Calculated properties

Compound	Symmetry	Case	Theory	Remark	Result
monoclinic Sr₃Ir₂Ga₄	C2/m, #12	-	DFT (r2SCAN)	-	imaginary part of the interband dielectric function at 3 eV 9.9; imaginary part of the interband dielectric function at 5 eV 4.5
hexagonal Zr₂TiN(11-20)	P6₃/mmc, #194	film 4.8 angstroms in thickness	DFT (LDA)	doubtful: it includes the strain energy of another functional's geometry	surface energy σ 2.15 J/m²
kappa-Co3AlC	Pm-3m	-	DFT (r2SCAN)	-	T_Curie 339 K; T_ord (mean field) 446 K; Weiss constant θ 446 K; energy width of the spin-wave spectrum 465 meV
rhombohedral CaLaAsSe	R3m, #160	-	r²SCAN+rVV10	-	E_hull 67 meV per atom; cohesive energy (E_coh) 5.07 eV per atom; crystallographic density D_x 4.93 g cm⁻³